* amorphous La0.6Al0.4O1.5 gate dielectric on 4H-SiC: dielectric-dependent PBE0 (remark: a learned potential made the glass) calculated insulator gap 5.97 eV
* amorphous Sc0.7La0.3O1.5 on GaN: dielectric-dependent PBE0 (remark: a learned potential made the glass) calculated insulator gap 5.739 eV